First-principles data

iridium (Ir) [P63/mmc, no. 194] / hybrid DFT (HSE06) / electronic DOS in a window of about ±0.2 eV centered on the Fermi energy: 0.771 states/eV per atom / mean Fermi velocity ⟨v_F⟩: 7.294 10⁵ m/s
intermetallic LaIrSn3 [Pmn21, no. 31] / DFT (r2SCAN) / number of electrons in occupied 5d states per La atom: 2.2 / centroid of the occupied La 5d PDOS (E_F = 0): -2.43 eV / number of electrons in occupied 4f states per La atom: 0.2 / centroid of the occupied La 4f PDOS (E_F = 0): -1.36 eV / number of electrons in occupied 5d states per Ir atom: 8.2 / centroid of the occupied Ir 5d PDOS (E_F = 0): -2.70 eV
In2Al2N3As [Pmm2], on the lattice of Ga2Al2N3As / SevenNet-l3i5 (machine-learned potential) (remark: doubtful: it relaxed to a cell whose proportions differ from the given one's by over 8%) / lowest q = 0 optical phonon frequency ν_opt (minus sign if imaginary): 48.11 cm⁻¹
intermetallic Ca3Ni7Ga2 [R-3m, no. 166] / DFT (r2SCAN) / ρλ product along the least favorable axis: 23.4 ×10⁻¹⁶ Ω m²
Cr4BC [I422], +1.6% biaxial strain in the (001) plane / MN12-SX / electronic DOS in a window of about ±0.2 eV centered on the Fermi energy: 0.403 states/eV per atom
intermetallic La2RuIr3 [P63/mmc, no. 194] / DFT (r2SCAN) / number of electrons in occupied 5d states per Ir atom: 7.9 / centroid of the occupied Ir 5d PDOS (E_F = 0): -2.72 eV
tetragonal BaTiO3(110) covered by orthorhombic InGaN2(100) [wurtzite (11-20)], fit 2 / r²SCAN+rVV10 / ideal work of separation (W_sep): 1.39 J m⁻² / shortest distance across the interface: 1.90 angstrom / dipole-induced potential shift at the interface: 1.37 eV
intermetallic BaSn [Cmcm, no. 63] / HSE06 + spin-orbit coupling / n_i(300 K): 2.9e+20 cm^-3 / n_i(600 K): 3.3e+20 cm^-3 / n_i(900 K): 4e+20 cm^-3
calcium hafnium nitride (CaHfN2) [R-3m, no. 166] / DFT (r2SCAN) / incompressibility: 181 GPa
CeHI2 [P63/mmc, no. 194] / r²SCAN+D3(BJ) / V/N: 28.9 Å³/atom
F-43m GaAs(110) on P63mc InN(11-20) / r²SCAN+rVV10 with HSE06 band edges / valence band offset (GaAs relative to InN): 0.73 eV / conduction band offset (GaAs relative to InN): 1.35 eV; vs measured: the interface of InN with GaAs: valence band offset = 0.94 eV (in size, (111) face, InN on GaAs(111), type II, photoemission), conduction band offset = 1.66 eV (in size, (111) face, InN on GaAs(111), type II, photoemission)
Nd2NI3 [C2/m, no. 12] / r²SCAN+rVV10 / formation energy from the elements: -1.70 eV/atom
intermetallic Ti5WCo4 [P4/mmm, no. 123] / DFT (r2SCAN) (remark: metallic, and in good metals electrons carry most of the heat) / bulk/shear modulus ratio: 2.13 / v_l: 5.86 km s⁻¹ / v_t: 3.15 km s⁻¹ / mean sound velocity v_m: 3.51 km s⁻¹ / T_D: 435 K / κ_L,min: 1.2 W/(m K)
delafossite CuRhO2 [R-3m] / r²SCAN+rVV10 / magnetization M: 0.00 μ_B/atom
AlTaO4 [Pbcn], Al vacancy, in the growth that favours it most / r²SCAN with HSE06 band edges / defect formation energy at mid-gap: 1.66 eV
intermetallic LaIr2Ga2 [P4/nmm, no. 129] / DFT (r2SCAN) / (V_xx − V_yy)/V_zz at the La site: 0.00